| compound | space group | system | functional | remark | result |
|---|---|---|---|---|---|
| Pb$_3$S$_2$Se | C2/c | under biaxial strain of -0.8% in the (001) plane | PBEsol | - | lowest zone-centre optic mode frequency (negative when imaginary) 42.06 cm⁻¹ |
| CdMnIn$_2$Cl$_6$ | R$\bar{3}$ | - | r2SCAN+U+rVV10 | - | m$_n$* parallel to the (001) plane 0.58 m_e; electron effective mass along [001] 0.48 m_e |
| BeCdSi$_2$P$_4$ | I$\bar{4}$ | V$_{\mathrm{Be}}$ | r2SCAN with HSE06 band edges | further charges may be stable | number of unpaired electrons in the +2 charge state 0.00; number of unpaired electrons in the +1 charge state 1; number of unpaired electrons in the -1 charge state 1; number of unpaired electrons in the -2 charge state 0.00 |
| CsHgRhF$_6$ | P312 | - | r2SCAN | - | energy above the hull (EAH) 6 meV atom⁻¹; cohesive energy E$_c$ 3.37 eV per atom; crystal density 4.93 g/cc; formation energy per atom including spin-orbit coupling -2.048 eV per atom |
| LaFeCoP$_2$ | I$\bar{4}$m2 | - | r2SCAN | - | imaginary part of the interband dielectric function at 0.5 eV 50; imaginary part of the interband dielectric function at 0.75 eV 28; imaginary part of the interband dielectric function at 1 eV 29; imaginary part of the interband dielectric function at 1.25 eV 22; imaginary part of the interband dielectric function at 1.5 eV 17; imaginary part of the interband dielectric function at 2 eV 18 |
| Na$_2$Ni$_2$ZrS$_4$ | P$\bar{1}$ | - | r2SCAN | - | m$_e$* at 3° from a 0.33 m_e; m$_e$* at 11° from the ab-plane normal 0.51 m_e; electron effective mass at 11° from the normal to the ac plane 2.6 m_e |
| Be$_8$Se$_7$O | P3m1 | - | r2SCAN | - | crystal density 4.235 g/cc; avg. NN distance r$_{NN}$ 2.052 Å; lattice constant a 7.082 Å; unit-cell edge length c 5.786 Å; mean nearest-neighbour (NN) distance of oxygen for a coordination number of 4 1.780 Å; mean nearest-neighbour (NN) distance of selenium for a coordination number of 4 2.237 Å |
| Nb$_{1.25}$Ta$_{0.75}$O$_5$ | C2/c | randomly mixed alloy | HSE06 | - | calculated energy gap including spin-orbit interaction 4.24 eV; calculated E$_g$ (direct) 4.45 eV; calculated bowing constant of the band gap 0.51 eV |
| Sc$_3$BiAs | Pnma | - | r2SCAN | - | bulk modulus K 78 GPa |
| CaAu$_2$Ge$_2$ | I4/mmm | - | r2SCAN | - | unscreened free-carrier plasma energy ħω_p 5.85 eV; minimum unscreened ħω_p over polarizations 5.22 eV; lowest-energy plasmon 13.81 eV; solar absorptance α$_s$ (opaque) 43 %; daylight transmission at 10 nm thickness 33 %; spectral width of the hyperbolic regime 0.00 eV |
| Ag$_3$AsS$_3$ | C2/c | - | HSE06 | - | net spin moment 0.00 μ_B/atom |
| AuIr$_2$Te$_4$ | Fd$\bar{3}$m | - | r2SCAN+rVV10 | - | formation energy -0.26 eV per atom |